Simulation summary

r2SCAN+rVV10 shifted to the HSE06 gap run on Sn2P2S6 (R-3, #148) finished: calculated excess of the optical onset over the energy gap = 0.42 eV, photon energy hν at the 10 per micron onset of direct absorption = 2.61 eV, linear absorption coefficient (direct transitions, 589 nm) = 0.00 per μm, ideal solar cell efficiency for a 0.5 μm thick absorber with direct absorption only = 10.8 %
r2SCAN+rVV10 shifted to the HSE06 gap run on C14H8Cu2N6O (C2/c, #15) finished: calculated excess of the optical onset over the energy gap = 0.12 eV, linear absorption coefficient (direct transitions, 589 nm) = 2.8 per μm, ideal solar cell efficiency for a 0.5 μm thick absorber with direct absorption only = 19.9 %
r2SCAN+U shifted to the HSE06 gap run on Na2CoPd2O6 (sodium cobalt palladium oxide) (C2/m, #12) finished: calculated excess of the optical onset over the energy gap = 0.08 eV, photon energy hν at the 10 per micron onset of direct absorption = 2.74 eV, linear absorption coefficient (direct transitions, 589 nm) = 0.00 per μm, ideal solar cell efficiency for a 0.5 μm thick absorber with direct absorption only = 17.0 %
r2SCAN shifted to the HSE06 gap run on BaLa2MnS5 (I4/mcm) finished: calculated excess of the optical onset over the energy gap = 0.21 eV, photon energy hν at the 10 per micron onset of direct absorption = 3.14 eV, linear absorption coefficient (direct transitions, 589 nm) = 0.00 per μm, ideal solar cell efficiency for a 0.5 μm thick absorber with direct absorption only = 12.2 %
r2SCAN shifted to the HSE06 gap run on Eu(SeO3)Br (Pnma) finished: calculated excess of the optical onset over the energy gap = 0.01 eV, photon energy hν at the 10 per micron onset of direct absorption = 2.28 eV, linear absorption coefficient (direct transitions, 589 nm) = 0.00 per μm, ideal solar cell efficiency for a 0.5 μm thick absorber with direct absorption only = 17.1 %
r2SCAN shifted to the HSE06 gap run on monoclinic Ag2CO3 finished: calculated excess of the optical onset over the energy gap = 1.51 eV, photon energy hν at the 10 per micron onset of direct absorption = 3.83 eV, linear absorption coefficient (direct transitions, 589 nm) = 0.00 per μm, ideal solar cell efficiency for a 0.5 μm thick absorber with direct absorption only = 3.2 %
r2SCAN shifted to the HSE06 gap run on K3AmO4 (P2/c) finished: calculated excess of the optical onset over the energy gap = 0.21 eV, photon energy hν at the 10 per micron onset of direct absorption = 2.30 eV, linear absorption coefficient (direct transitions, 589 nm) = 0.00 per μm, ideal solar cell efficiency for a 0.5 μm thick absorber with direct absorption only = 14.8 %
r2SCAN shifted to the HSE06 gap run on MnGe2Te2F2 (P-4m2, #115) finished: calculated excess of the optical onset over the energy gap = 1.34 eV, photon energy hν at the 10 per micron onset of direct absorption = 2.11 eV, linear absorption coefficient (direct transitions, 589 nm) = 9.4 per μm, ideal solar cell efficiency for a 0.5 μm thick absorber with direct absorption only = 5.0 %
r2SCAN shifted to the HSE06 gap run on kesterite Ag2ZnSnS4 finished: calculated excess of the optical onset over the energy gap = 0.10 eV, photon energy hν at the 10 per micron onset of direct absorption = 2.76 eV, linear absorption coefficient (direct transitions, 589 nm) = 4.7 per μm, ideal solar cell efficiency for a 0.5 μm thick absorber with direct absorption only = 26.6 %
r2SCAN+rVV10 shifted to the HSE06 gap run on defect chalcopyrite HgAl2Te4 finished: calculated excess of the optical onset over the energy gap = 0.06 eV, photon energy hν at the 10 per micron onset of direct absorption = 2.66 eV, linear absorption coefficient (direct transitions, 589 nm) = 1.6 per μm, ideal solar cell efficiency for a 0.5 μm thick absorber with direct absorption only = 21.2 %
r2SCAN shifted to the HSE06 gap run on AgMgF6 (silver magnesium fluoride) (P-1, #2) finished: calculated excess of the optical onset over the energy gap = 0.04 eV, photon energy hν at the 10 per micron onset of direct absorption = 3.24 eV, linear absorption coefficient (direct transitions, 589 nm) = 0.00 per μm, ideal solar cell efficiency for a 0.5 μm thick absorber with direct absorption only = 14.8 %
r2SCAN+U shifted to the HSE06 gap run on Rb2KUCl8 (rubidium potassium uranium chloride) (P2/m, #10) finished: calculated excess of the optical onset over the energy gap = 0.05 eV, photon energy hν at the 10 per micron onset of direct absorption = 2.38 eV, linear absorption coefficient (direct transitions, 589 nm) = 0.00 per μm, ideal solar cell efficiency for a 0.5 μm thick absorber with direct absorption only = 14.8 %